{"compound": "LiCmMo2O8", "space_group": "I-4, No. 82", "method": "r2SCAN", "energy above hull [meV/atom]": 8, "cohesive energy [eV/atom]": 5.83, "density [g/cm³]": 6.21, "net moment [μB per formula unit]": 0.00, "formation energy with spin-orbit coupling [eV/atom]": -2.540}